monoclinic BiInO3 (space group No. 10) | DFT-PBEsol (remark: doubtful) | directional harmonic mean hole mass ⟨1/mh*⟩⁻¹ 1.153 m0
triclinic C8H6N2O2Se4 (space group No. 2) | r2SCAN+D4 | directional harmonic mean hole mass ⟨1/mh*⟩⁻¹ 0.524 m0
hexagonal AuRhO2 (space group No. 194) | DFT-PBEsol | directional harmonic mean hole mass ⟨1/mh*⟩⁻¹ 3.610 m0 | G_Hill 50.06 GPa | polycrystalline Young's modulus (Hill) 138.2 GPa | stiffness matrix element C11 251.0 GPa | stiffness matrix element C12 127.1 GPa
monoclinic Li5AgO4 (space group No. 12) | PBEsol+U+D3(BJ) (remark: doubtful) | directional harmonic mean hole mass ⟨1/mh*⟩⁻¹ 3.903 m0
hexagonal HgSnS2 (space group No. 186) | rVV10 | directional harmonic mean hole mass ⟨1/mh*⟩⁻¹ 1.139 m0 | G_Hill 7.72 GPa | polycrystalline Young's modulus (Hill) 21.46 GPa | stiffness matrix element C11 40.43 GPa | stiffness matrix element C12 29.63 GPa
SnSi5N8 (space group Pm) | MVS | directional harmonic mean hole mass ⟨1/mh*⟩⁻¹ 1.185 m0
BaAl2Sn2O8 (space group P-3) | HSEsol (remark: doubtful) | directional harmonic mean hole mass ⟨1/mh*⟩⁻¹ 7.169 m0
tetragonal Cs3AlF6 (space group No. 87) | rev-vdW-DF2 (remark: doubtful) | directional harmonic mean hole mass ⟨1/mh*⟩⁻¹ 8.265 m0
monoclinic Na2Hf2O5 (space group No. 12) | LDA+U (remark: doubtful) | directional harmonic mean hole mass ⟨1/mh*⟩⁻¹ 3.056 m0
cubic Ca6SnO8 (space group No. 225) | DFT-PBEsol | directional harmonic mean hole mass ⟨1/mh*⟩⁻¹ 1.049 m0 | G_Hill 68.22 GPa | polycrystalline Young's modulus (Hill) 168.4 GPa | stiffness matrix element C11 199.6 GPa | stiffness matrix element C12 58.75 GPa
cubic CaSiO3 perovskite, ε_[001] = -3%, uniaxial | WC | directional harmonic mean hole mass ⟨1/mh*⟩⁻¹ 0.870 m0 | E_strained − E_unstrained 7.934 meV/atom | axial stress under uniaxial loading (tensile positive) -9.711 GPa
rhombohedral AlFeB2O6 (space group No. 148) | r2SCAN+rVV10 (remark: not the ground state; doubtful) | directional harmonic mean hole mass ⟨1/mh*⟩⁻¹ 2.435 m0